Simulation summary

| Formula | Space group | Case | Functional | Remark | Result |
|---|---|---|---|---|---|
| LuAP | I4/mcm, no. 140 | n-type conduction | HSE06+SOC | - | peak thermoelectric power factor per relaxation time at 300 K 3.7 ×10¹⁰ W/(m K² s); peak thermoelectric power factor per relaxation time at 600 K 10 ×10¹⁰ W/(m K² s); peak thermoelectric power factor per relaxation time at 900 K 18 ×10¹⁰ W/(m K² s) |
| SrLaCuTe2S | Cmcm | - | r²SCAN+SOC | The undoped crystal's own electrons and holes change the coefficient by 10 μV/K or more up to 10¹⁸ per cm³ at 900 K, and the second set's often at heavier doping and lower temperature too. Those values hang on the gap, and on giving electrons and holes the same relaxation time. r2SCAN usually makes a gap too narrow. HSE06 gives these bands a gap of 1.07 eV | n_i at 600 K 1.3e+16 cm^-3; n_i at 900 K 4.3e+17 cm^-3 |